DFT results

HSE06 hybrid DFT run on pyrite-type PdN2 finished: calculated smallest direct gap = 0.511 eV
DFT-LDA run on F in Fmmm, No. 69, pressure: 4 GPa finished: electron band mass = 0.81 m_0
r2SCAN meta-GGA run on In2NbO3 in P21/c, No. 14 finished: crystal density = 6.18 g/cm3, cohesion energy = 5.21 eV atom⁻¹, DOS(E_F) = 0.16 per eV per atom
r2SCAN with HSE06 band edges run on ZnAl2Se4 in I-4, In on Zn's site, in the growth that favours it most finished: formation energy E_f of the defect with charge +1 for a Fermi level at the top of the valence band = -1.62 eV, formation energy E_f of the defect with charge -1 for a Fermi level at the top of the valence band = 3.81 eV